DFT results

[derived from the RPA on the spins' coupling (on r²SCAN+U's orbitals)] Cs2NiFeO4 (No. 5): RPA stabilisation of the most favourable antiparallel state with respect to the ferromagnet = 353 meV per magnetic atom